Calculated properties

- Nb8Ni2PdSb4 [I-42m, No. 121]: r2SCAN meta-GGA ε_2^inter(0.5 eV) 76, ε_2^inter(0.75 eV) 54, ε_2^inter(1 eV) 38, ε_2^inter(1.25 eV) 35, ε_2^inter(1.5 eV) 29, ε_2^inter(2 eV) 23
- NbSi [Cmcm, No. 63]: r2SCAN meta-GGA ε_2^inter(0.5 eV) 31, ε_2^inter(0.75 eV) 21, ε_2^inter(1 eV) 30, ε_2^inter(1.25 eV) 27, ε_2^inter(1.5 eV) 21, ε_2^inter(2 eV) 20
- ScZr5Ru4 [P4/mmm]: r2SCAN meta-GGA ε_2^inter(0.5 eV) 70, ε_2^inter(0.75 eV) 47, ε_2^inter(1 eV) 35, ε_2^inter(1.25 eV) 29, ε_2^inter(1.5 eV) 28, ε_2^inter(2 eV) 25
- Ba2AuZn [P4/mmm]: r2SCAN meta-GGA ε_2^inter(0.5 eV) 41, ε_2^inter(0.75 eV) 16, ε_2^inter(1 eV) 14, ε_2^inter(1.25 eV) 15, ε_2^inter(1.5 eV) 12, ε_2^inter(2 eV) 6.2
- Sc3Ni3Si [C2/m, No. 12]: r2SCAN meta-GGA ε_2^inter(0.5 eV) 74, ε_2^inter(0.75 eV) 49, ε_2^inter(1 eV) 31, ε_2^inter(1.25 eV) 31, ε_2^inter(1.5 eV) 26, ε_2^inter(2 eV) 18
- BaNiSi [Cmce, No. 64]: r2SCAN meta-GGA ε_2^inter(0.5 eV) 30, ε_2^inter(0.75 eV) 11, ε_2^inter(1 eV) 19, ε_2^inter(1.25 eV) 24, ε_2^inter(1.5 eV) 16, ε_2^inter(2 eV) 11
- YCuSn [P63mc]: r2SCAN meta-GGA ε_2^inter(0.5 eV) 1.3, ε_2^inter(0.75 eV) 3.4, ε_2^inter(1 eV) 19, ε_2^inter(1.25 eV) 15, ε_2^inter(1.5 eV) 16, ε_2^inter(2 eV) 37
- YZr2Ga9 [P4/mmm, No. 123]: r2SCAN meta-GGA ε_2^inter(3 eV) 17, ε_2^inter(5 eV) 9.8
- ZrCu4ZnAl2 [R-3m, No. 166]: r2SCAN meta-GGA ε_2^inter(3 eV) 11, ε_2^inter(5 eV) 8.9
- MgPt12B4 [Im-3]: r2SCAN meta-GGA ε_2^inter(3 eV) 15, ε_2^inter(5 eV) 10
- RhAuSn4 [P4/mmm, No. 123]: r2SCAN meta-GGA ε_2^inter(0.5 eV) 53, ε_2^inter(0.75 eV) 39, ε_2^inter(1 eV) 34, ε_2^inter(1.25 eV) 28, ε_2^inter(1.5 eV) 21, ε_2^inter(2 eV) 28
- Ba3Zn2Sn2 [C2/m, No. 12]: r2SCAN meta-GGA ε_2^inter(0.5 eV) 19, ε_2^inter(0.75 eV) 15, ε_2^inter(1 eV) 16, ε_2^inter(1.25 eV) 16, ε_2^inter(1.5 eV) 15, ε_2^inter(2 eV) 14
- PdIn [P2_13, No. 198]: r2SCAN meta-GGA ε_2^inter(3 eV) 12, ε_2^inter(5 eV) 6.1
- CaAu2Al4Si [P4/nmm, No. 129]: r2SCAN meta-GGA ε_2^inter(3 eV) 19, ε_2^inter(5 eV) 6.5
- Pd20Sb7 [R-3]: r2SCAN meta-GGA ε_2^inter(3 eV) 10, ε_2^inter(5 eV) 6.2
- Ni2PtZn [P4/mmm, No. 123]: r2SCAN meta-GGA ε_2^inter(3 eV) 11, ε_2^inter(5 eV) 6.5